| crystal | space group | theory | remark | result |
|---|---|---|---|---|
| BeCdO2 | Pmn21 | MACE-MPA-0 (machine-learned potential) | - | cell volume (8 atoms) 85.71 Å³ |
| L10 NiFe | - | LAK | not the ground state; doubtful: it relaxed to a cell whose proportions differ from the given one's by over 8% | volume of the conventional unit cell (Z = 1) 23.83 Å³ |